Simulation summary

PBEsol+DMFT predicts that a (001) film of Pt5Ni4 (about 8 Å thick ({210} on the underlying cubic axes), with Ir for the outermost Ni) has a γ of 48.564 mJ/(mol K²). PBEsol+DMFT predicts that RhCuAl2 (Pmmm) (at the lattice parameters of AgCuAl2) has a γ of 3.328 mJ/(mol K²).